DFT (r2SCAN) predicts that CrGaBr2F (P4/mmm) (spins alternating (001) planes) (remark: doubtful: it includes the strain energy of another functional's geometry) has a total energy with respect to the ferromagnetically initialized calculation of -11.53 meV per Cr atom.